Computed values

cubic VFeIrGe (F$\bar{4}$3m, no. 216) was studied in GGA-PBE (remark: not the ground state), where its cell volume equals 213.2 Å³ and its number of atoms in the cell equals 16. orthorhombic NaScBi$_{2}$As$_{2}$ (Pmm2, no. 25) was studied in r²SCAN, where its cell volume (Z = 1) equals 155.1 Å³. PtCo2Pd (P3m1) was studied in PET-OMat-S (machine-learned potential), where its cell volume (Z = 1) equals 53.74 Å³ and its volume per atom equals 13.44 Å³. Within r2SCAN+rVV10, orthorhombic Ba$_{2}$ZnSb (Amm2, no. 38) is found to have a cell volume (8 atoms) of 294.8 Å³ and a volume per atom of 36.85 Å³.